First-principles data

## Ta2C on O-terminated diamond(001)
r²SCAN results
interface energy: -3.49 J/m²